DFT results

Q: What does r²SCAN+D3(BJ) give for a 2D sheet of GaTeSiAs (two monolayers stacked with a 180° twist, tellurium above silicon) (remark: doubtful)?
A: The EA is 4.58 eV.

Q: What does DFT-HSE06 give for a (110) slab of Y2NiF8 [No. 12] (11.0-Å-thick slab)?
A: The surface EA is 1.55 eV.

Q: What does DFT-r2SCAN give for a (11-1) slab of M-gadolinium orthotantalate (top layer O, then Gd, from the bulk band edges)?
A: The surface EA is 1.27 eV.

Q: What does DFT-HSE06 give for a (100) slab of Tl2HfSe3 [No. 11] (top layer Tl, then Se, from the bulk band edges)?
A: The surface EA is 2.81 eV.